r²SCAN+rVV10 with HSE06 band edges predicts that P63/mmc MoSe2(0001) on P42/mnm MgF2(101) has a valence band offset (film relative to the substrate) of 5.25 eV and a conduction band offset (film relative to the substrate) of -2.98 eV.
r²SCAN+rVV10 with dielectric-dependent hybrid r²SCAN band edges gives tetragonal InGaAs2(100) [zincblende (110)] on cubic ZnSe(110) (remark: not checked against measurements) a valence band offset (film relative to the substrate) of 1.28 eV and a conduction band offset (film relative to the substrate) of -0.88 eV.
r²SCAN+rVV10 with HSE06 band edges gives Pnma LaBO3(100) on R-3 ZnPtF6(01-12) a valence band offset (film relative to the substrate) of 1.24 eV and a conduction band offset (film relative to the substrate) of 3.71 eV.
r²SCAN+rVV10 with HSE06 band edges gives P41212 SiO2(100) on Ia-3 Sc2O3(110) a valence band offset (film relative to the substrate) of -0.89 eV and a conduction band offset (film relative to the substrate) of 0.98 eV.
r²SCAN+rVV10 with HSE06 band edges predicts that Fm-3m AgCl(100) on P-3m1 SrMg2Sb2(0001) has a valence band offset (film relative to the substrate) of -1.44 eV and a conduction band offset (film relative to the substrate) of -0.379 eV.
r²SCAN+rVV10 with HSE06 band edges gives R-3m RbHoS2(10-14) on I41/amd ZrSiO4(110) (remark: 4f levels left out) a valence band offset (film relative to the substrate) of 3.10 eV and a conduction band offset (film relative to the substrate) of -0.230 eV.
r²SCAN+rVV10 with HSE06 band edges predicts that rhombohedral KLaTe2(10-14) on orthorhombic AlTaO4(010) has a valence band offset (film relative to the substrate) of 2.84 eV and a conduction band offset (film relative to the substrate) of -0.18 eV.
r²SCAN+rVV10 with HSE06 band edges gives hexagonal perovskite Ba5Nb4O15(0001) on orthorhombic Ag2SeO4(001) a valence band offset (film relative to the substrate) of -2.41 eV and a conduction band offset (film relative to the substrate) of -0.34 eV.
r²SCAN+rVV10 with HSE06 band edges gives P3121 GeO2(10-11) on I-42d CuAlTe2(110) a valence band offset (film relative to the substrate) of -3.59 eV and a conduction band offset (film relative to the substrate) of -0.270 eV.
r²SCAN+rVV10 with HSE06 band edges predicts that Fm-3m NaH(100) on P4/ncc Sr3SiO5(101) has a valence band offset (film relative to the substrate) of 0.272 eV and a conduction band offset (film relative to the substrate) of -0.444 eV.
r²SCAN+rVV10 with HSE06 band edges gives tetragonal ZnGa2Se4(100) on cubic SrTiO3(100) a valence band offset (film relative to the substrate) of -1.49 eV and a conduction band offset (film relative to the substrate) of -2.40 eV.
r²SCAN+rVV10 with HSE06 band edges gives chalcopyrite MgGeAs2(001) on tetragonal BaZrN2(001) a valence band offset (film relative to the substrate) of 1.34 eV and a conduction band offset (film relative to the substrate) of 0.87 eV.
r²SCAN+rVV10 with HSE06 band edges predicts that antifluorite Li2O(111) on columbite MgNb2O6(100) has a valence band offset (film relative to the substrate) of 1.54 eV and a conduction band offset (film relative to the substrate) of 3.03 eV.
r²SCAN+rVV10 with HSE06 band edges gives rhombohedral MnTiO3(01-12) on orthorhombic InGaN2(010) [wurtzite (10-10)] a valence band offset (film relative to the substrate) of -0.04 eV and a conduction band offset (film relative to the substrate) of 1.73 eV.
r²SCAN+rVV10 with HSE06 band edges predicts that tetragonal AgInSe2(110) on cubic InP(110) (remark: not checked against measurements) has a valence band offset (film relative to the substrate) of -0.03 eV and a conduction band offset (film relative to the substrate) of -0.53 eV.
r²SCAN+rVV10 with HSE06 band edges predicts that rhombohedral Ba2NF(10-14) on cubic InP(100), lattice match 2 has a valence band offset (film relative to the substrate) of 0.0170 eV and a conduction band offset (film relative to the substrate) of 0.474 eV.